{"formula": "tin dioxide (100) (P4₂/mnm) grown on tantalum(V) nitride (001) (Cmcm)", "xc": "r2SCAN+rVV10 with HSE06 band edges", "valence-band edge of the film above that of the substrate [eV]": -2.94, "conduction-band edge of the film above that of the substrate [eV]": -2.32}
{"formula": "Nb₃Ga₂", "sg": "P4/mbm, No. 127", "xc": "r2SCAN meta-GGA", "density of states at the Fermi energy [per eV per atom]": 0.37}